compound	symmetry	method	result
PbBrCl (lead bromide chloride)	Pnma	r2SCAN+rVV10	unit-cell volume (Z = 4) 325.4 Å³
monoclinic nickel diphosphide	C2/c	DFT-r2SCAN	cell volume (Z = 4) 176.3 Å³